DFT results

Q: What does r2SCAN+D3(BJ)-ATM give for ZnSrSeO5 in C2/c (remark: without LO-TO splitting)?
A: The maximum zone-center phonon frequency (no LO-TO splitting) is 747 cm⁻¹.

Task: estimate the r2SCAN result for LuRuGe in Pnma.
Answer: L* value 75, color coordinate a* -1, b* 2 and chroma C* 3

Task: estimate the HSE06 result for InPdThLi in F-43m.
Answer: calculated lowest direct bandgap 0.51 eV, calculated Eg (with SOC) 0.18 eV and calculated minimum direct band gap with spin-orbit coupling 0.26 eV

Q: What does PBEsol give for Co7Cr in P4/mmm (remark: doubtful)?
A: The density of states N(E) averaged over approximately EF ± 0.2 eV is 1.226 states/eV per atom, the spin polarization around the Fermi energy is -56.14 % and the highest spin magnetic moment among all atomic sites is 1.681 μB.

Task: estimate the r2SCAN result for Sn3PdHf5 in P63/mcm.
Answer: DOS(EF) (with SOC) 0.65 per eV per atom

Task: estimate the LDA result for YAl2 in P6/mmm.
Answer: average vF 6.134 10⁵ m/s

Q: What does r2SCAN+rVV10 give for C18H24Br4I2S8 in C2/m?
A: The energy above the convex hull is 103 meV atom⁻¹, the cohesion energy is 4.14 eV/atom, the D_calc is 2.31 g/cm3 and the formation enthalpy with spin-orbit coupling is -0.060 eV/atom.

Q: What does r2SCAN give for Zr6CN3 in R3?
A: The shortest Zr–N bond length is 2.27 Å and the shortest Zr–C bond length is 2.29 Å.

Q: What does r2SCAN give for olivine-type ErNaGeO4 (T = 300 K)?
A: The median mean free path (MFP) of heat-conducting phonons is 38 nm, the median vg (heat carriers) is 2.7 km/s and the median lifetime of the phonons responsible for heat conduction is 13 ps.

Q: What does vdW-DF-cx give for AgYbGe in P-62m?
A: The magnetic moment per atom is 0.0 μ_B/atom.

Q: What does PBEsol give for Au6Cd in R-3 (at 5 GPa)?
A: The density of states N(E) averaged over approximately EF ± 0.2 eV is 0.292 states/eV per atom.

Q: What does a search for hops corrected in HSE06 (with a learned potential, which alone relaxed some or all structures) give for Bi2CuO4 in P4/ncc (ion: O, by: vacancy, directions: 3) (remark: here with no correction for the supercell's size)?
A: The O vacancy migration barrier for 3D diffusion (HSE06) is 0.66 eV.

Q: What does r2SCAN with HSE06 band edges give for a sodium vacancy in LuNaS2 in R-3m (at the allowed chemical potentials that minimize its formation energy) (remark: further charges may be stable)?
A: The E_form at the VBM (q = +1) is 1.33 eV and the E_form at the VBM (q = -1) is 1.67 eV.

Task: estimate the r2SCAN+rVV10 result for Nb2GaTe4 in C2/m.
Answer: number of 4s electrons per gallium atom in filled states 1.7, DOS-weighted average of E − EF over occupied Ga 4s states -4.52 eV, number of 4p electrons per gallium atom in filled states 1.4, number of 4d electrons per niobium atom in filled states 4.3, DOS-weighted average of E − EF over occupied Nb 4d states -2.11 eV and number of 5s electrons per tellurium atom in filled states 1.7

Q: What does r2SCAN give for In3Rh in P42/mnm (T = 300 K)?
A: The third-order force as a percentage of the second-order force for classical thermal displacements is 19, the percentage contribution of four-phonon processes to the scattering of heat-carrying phonons is 18 and the tunnelling contribution as a percentage of thermal conductivity is 23.

Q: What does r2SCAN give for Co4YLaB4 in P4/mmm (remark: metallic, and in good metals electrons carry most of the heat)?
A: The ratio of bulk to shear moduli (K/G) is 1.50, the longitudinal elastic wave velocity (vl) is 6.42 km/s, the transverse acoustic velocity is 3.82 km/s, the average acoustic velocity is 4.22 km/s, the Debye temp. is 542 K and the theoretical minimum κL is 1.5 W m⁻¹ K⁻¹.

Q: What does DD-RSH-CAM give for Se on Mo's site in 3R-MoSeS in R3m?
A: The ε(−/0) − Ev is 0.53 eV, the Ec − ε(−/0) is 0.81 eV, the ε(2−/−) − Ev is 1.24 eV and the Ec − ε(2−/−) is 0.11 eV.

Task: estimate the r2SCAN+U result for WNiCa2O6 in P21/c.
Answer: one-dimensional r.m.s. amplitude of vibration of calcium atoms at 0 K 0.048 Å, one-dimensional r.m.s. amplitude of vibration of nickel atoms at 0 K 0.038 Å, one-dimensional r.m.s. amplitude of vibration of tungsten atoms at 0 K 0.026 Å and one-dimensional r.m.s. amplitude of vibration of oxygen atoms at 0 K 0.055 Å

Q: What does HISS give for Ag2LaGeSi in I4mm (remark: without LO-TO splitting)?
A: The maximum zone-center phonon frequency (no LO-TO splitting) is 369 cm⁻¹.

Task: estimate the r2SCAN+rVV10 result for BiLa4Te7 in P-4m2.
Answer: modulus of elasticity in shear 29.9 GPa, Young modulus 76.7 GPa, transverse contraction ratio 0.28, D_calc 7.17 g/cm3, K 58.3 GPa and universal anisotropy index (5G_V/GR + KV/KR − 6) 0.35

Q: What does r2SCAN give for Na3Ca(CO3)(PO4) in P21/m?
A: The ΔEf is -2.4 eV/atom.

Q: What does r2SCAN+U give for Eu(BH4)2 in Pbcn?
A: The mean combined spin moment of each Eu atom and the polarization it induces is 7 μB.

Task: estimate the r2SCAN result for IrNi2 in Cm.
Answer: free-carrier plasma frequency 4.50 eV, RMS Fermi velocity 2.89 ×10⁵ m/s, electrical resistivity times electron MFP 9.16 ×10⁻¹⁶ Ω m², plasma frequency along the direction where it is lowest 3.19 eV, maximum Drude plasma frequency 5.50 eV and resistivity scaling figure of merit ρλ for the best axis 6.37 ×10⁻¹⁶ Ω m²

Q: What does r2SCAN give for NbZr3Y3N8 in R-3m?
A: The mean interband ε″ (800–2500 nm) is 3.6.

Q: What does r2SCAN+rVV10 give for USc3Rb3Se8 in R-3m?
A: The D_calc is 4.75 g/cm3.

Q: What does r2SCAN give for C40 TaSi2?
A: The L* value is 76, the color coordinate a* is -2, the b* is -3 and the chroma C* is 4.

Task: estimate the PET-OMAD-S (machine-learned potential) result for high-pressure cubic PdF2.
Answer: bulk modulus B0 115 GPa

Q: What does r2SCAN+rVV10 give for AlZnSrBa in R3m?
A: The DOS at the Fermi level is 0.62 per eV per atom.

Task: estimate the r2SCAN+rVV10 shifted to the HSE06 gap result for TmRbGeTe3 in P21/m.
Answer: refractive index n (λ → ∞) 2.88, high-frequency relative permittivity 8.29, optical constant n at 589 nm 3.09, long-wavelength birefringence 0.611, Δn(589 nm) 0.465 and direct absorption edge (α = 1 μm⁻¹) 1.38 eV

Task: estimate the PBEsol+DMFT result for Mg3Mn3Se4Te2 in P3m1 (+3% biaxial strain in the (0001) plane) (remark: not the ground state).
Answer: maximum long-time d-shell magnetic moment in the paramagnetic phase 4.849 μB and largest instantaneous d-shell magnetic moment 4.864 μB

Task: estimate the r2SCAN result for RuNb4Ta4 in I4/mmm.
Answer: shortest Ta–Ru bond length 2.78 Å and shortest Ta–Nb bond length 2.82 Å

Task: estimate the r2SCAN result for InPd8Te2 in C2/m.
Answer: free-carrier plasma frequency 3.91 eV, RMS Fermi velocity 5.19 ×10⁵ m/s, electrical resistivity times electron MFP 18.3 ×10⁻¹⁶ Ω m², plasma frequency along the direction where it is lowest 2.69 eV, maximum Drude plasma frequency 5.10 eV and resistivity scaling figure of merit ρλ for the best axis 11.4 ×10⁻¹⁶ Ω m²